We ran PBEsol on Si4GeC3 (P-43m, No. 215) and found that its cell volume V is 101.5 Å³ and its number of formula units Z is 1. When NaBiCdO4 (Imma, No. 74) is calculated with r2SCAN, the cell volume V (28 atoms) is 422.8 Å³. When CrFe2Pd2 (Fmmm, No. 69) is calculated with r2SCAN (remark: doubtful), the cell volume V is 274.1 Å³ and the number of atoms in the cell is 20. When CaNiCuAl (R3m, No. 160) is calculated with r2SCAN, the cell volume V (hexagonal axes, 12 atoms) is 223.3 Å³ and the volume per atom is 18.61 Å³. When ordered ZnSe0.8Te0.2 (I-4m2, No. 119) is calculated with BLYP+D3(BJ), the cell volume V is 483.7 Å³, the number of atoms in the cell is 20 and the volume per atom is 24.19 Å³. We ran r2SCAN on NaMnCl4 (Fdd2, No. 43) and found that its cell volume V is 1157 Å³, its number of formula units Z is 8 and its volume per atom is 24.11 Å³. When YCuIn (P-62m) is calculated with HSE06, the cell volume V is 191.1 Å³ and the number of atoms in the cell is 9. When In3Al3N4As2 (P3m1, No. 156) is calculated with PET-OMAD-S (machine-learned potential), the cell volume V is 200.3 Å³, the number of formula units Z is 1 and the volume per atom is 16.69 Å³.